Calculated properties

CaMn(SeO4)2 [I-4m2]
functional: r2SCAN+U
average Bader volume per Ca atom: 11.0 Å3
average Bader volume per Mn atom: 10.3 Å3
average Bader volume per Se atom: 8.0 Å3
average Bader volume per O atom: 14.9 Å3

TaVPt14 [P4/mmm]
functional: DFT (r2SCAN)
formation energy from the elements: -0.4 eV atom⁻¹

LaMn2GeSi [I4mm], non-spin-polarized
functional: mBEEF
remark: doubtful: it includes the strain energy of another functional's geometry
total energy relative to the ferromagnetically initialized calculation: 679.1 meV per Mn atom

alpha′-NaV2O5
functional: hybrid DFT (HSE06)
size of the largest magnetic moment inside any vanadium atomic sphere: 0.40 μ_B
size of the largest magnetic moment inside any oxygen atomic sphere: 0.15 μ_B

LaRh3Sn2 intermetallic [Imma]
functional: DFT (r2SCAN)
average Bader charge of La: 1.61 e
average Bader charge of Rh: -0.78 e
average Bader charge of Sn: 0.37 e

TiCu2 [I4/mmm]
functional: DFT (r2SCAN)
magnetization M: 0.0 μB/atom

IrSbS [Pca21], (010) surface plane
functional: r2SCAN+rVV10
surface semilocal EA: 4.65 eV
semilocal ionisation potential IP = E_vac − E_V: 5.90 eV

AsB3O6 [C2]
functional: DFT (r2SCAN)
Debye temperature (elastic): 531.8 K

ZnSiN2 [I-42d], carriers: holes
functional: PBEsol, with HSE06's band energies
acoustic-phonon share of the inverse hole mobility 1/μ_h (nearest 5%): 15 %
HSE06 valence-band density-of-states mass: 2.83 m_0

Al2SnOCl6 [P21/c]
functional: r2SCAN+rVV10
stiffness matrix element C11: 26.1 GPa
stiffness matrix element C12: 8.2 GPa
stiffness matrix element C13: 9.3 GPa
stiffness matrix element C22: 17.6 GPa
stiffness matrix element C23: 5.3 GPa
stiffness matrix element C33: 26.5 GPa

Ba2Zn3Al4Sn intermetallic [P-4m2]
functional: DFT (r2SCAN)
DOS at E_F with SOC: 0.37 per eV per atom

TiSi2 contact on CdS (0001)
functional: r2SCAN with HSE06 band edges
remark: this method failed a lab check: a barrier's change between two contacts on one III–V crystal; this method failed a lab check: a barrier's change between two nitrides or other such compounds on Si or Ge
electron injection barrier: -0.34 eV
hole injection barrier: 2.50 eV

La2Mg4RhPd [Amm2]
functional: DFT (r2SCAN)
principal component of the electric field gradient at the rhodium site: 13.4 ×10²¹ V/m²
EFG asymmetry (Rh): 0.60
principal component of the electric field gradient at the palladium site: 12.4 ×10²¹ V/m²
EFG asymmetry (Pd): 0.49
Pd NQCC (absolute value): 198 MHz
highest nuclear quadrupole resonance frequency of palladium: 56.8 MHz

cubic PbSe (100) on cubic CoO (100)
functional: r2SCAN+rVV10 with HSE06 band edges
valence band offset (film relative to the substrate): 0.59 eV

a-La0.36Si0.36B0.28O1.081N0.4
functional: DFT (r2SCAN)
remark: a learned potential made the glass
low-frequency dielectric constant: 13.967

Fe3Rh5Si2 (iron rhodium silicide) [P4/mbm]
functional: DFT (r2SCAN)
average volume per atom: 14 Å³ per atom

KC4O3SF9 [P-1]
functional: r2SCAN+rVV10
energy above the convex hull: 148 meV atom⁻¹
cohesive energy: 4.51 eV atom⁻¹
D_calc: 2.51 g/cm^3

ordered Mg0.75Zn0.25Se [P-43m], Li_Zn center
functional: r2SCAN+rVV10 with HSE06 band edges
remark: further charges may be stable
ZPL position for electron capture by a center of charge 0: 2.44 eV
reorganization energy for electron capture by the q = 0 defect: 0.73 eV
average vibrational quantum for electron capture by a centre of charge 0: 26 meV
S (Huang–Rhys, lower bound) for e⁻ capture at q = 0: 27.4
classical electron capture barrier ΔE_b (initial charge 0): 1.01 eV
PL peak position for radiative electron capture by the 0 charge state: 1.71 eV

KNaSmTaO5 [P4/nmm], Mg on Sm's site
functional: r2SCAN with HSE06 band edges
remark: 4f levels left out
E(+/−) - E_VBM: 1.03 eV
E_CBM - E(+/−): 4.05 eV

Tl (0001)/Mg2SiO4 (100) stack
functional: r2SCAN+rVV10
remark: this method failed a lab check: a work of adhesion's change between two substrates
interfacial work of separation: 0.60 J/m²
work of adhesion (capped at twice the metal surface energy): 0.60 J/m²
Young–Dupré contact angle: 74 °

Ba2Bi2O5 (barium bismuth oxide) [P21/c], n-type conduction
functional: r2SCAN with spin–orbit coupling
thermoelectric power (TEP) at 900 K with doping of 1e+18 per cubic centimetre: -584 μV K⁻¹
thermoelectric power (TEP) at 900 K with doping of 1e+19 per cubic centimetre: -386 μV K⁻¹
thermoelectric power (TEP) at 900 K with doping of 1e+20 per cubic centimetre: -199 μV K⁻¹
thermoelectric power (TEP) at 900 K with doping of 1e+21 per cubic centimetre: -58 μV K⁻¹

HfS3 [P21/m], Ga substituting for Hf, 1 in 8
functional: r2SCAN+D3(BJ)
energy of substitution: 5.2 eV

AgSbSe2 [C2/c]
functional: r2SCAN+rVV10
energy above the convex hull: 0.0 meV atom⁻¹
cohesive energy: 3.07 eV atom⁻¹
D_calc: 6.36 g/cm^3
formation energy per atom including spin-orbit coupling: -0.225 eV atom⁻¹
experiment: AgSbSe2 (Fm-3m): formation enthalpy -91 kJ/mol (298 K, EMF); AgSbSe2 (cubic, Fm-3m): density 6.64 g/cm³

La4Pt2In5 [P2/m]
functional: DFT (r2SCAN)
unscreened intraband plasma energy: 3.36 eV
minimum principal-axis bare plasma energy ħω_p,min: 2.84 eV
position of the lowest plasmon resonance: 11.91 eV
localized surface plasmon resonance quality factor −ε_1/ε_2 at 633 nm: 0.37
solar absorptance of an opaque sample: 39 %
luminous transmittance T_lum for a 10 nm thin film: 32 %